Computed values

| Crystal | Symmetry | Functional | Absorption of a small sphere in water (400 to 700 nm) [μm²/μm³] | Absorption of a small sphere in water (700 to 1350 nm) [μm²/μm³] |
|---|---|---|---|---|
| orthorhombic In1 Y2 Zn2 | Cmmm | DFT-r2SCAN | 18 | 8.1 |
| LaYPd4 | Cmcm | DFT-r2SCAN | 14 | 7.0 |
| Cu8Ge2Si | Immm | DFT-r2SCAN | 20 | 3.8 |
| cubic Ba2 O6 Rh1 Zr1 | Fm-3m | DFT-r2SCAN | 3.2 | 0.87 |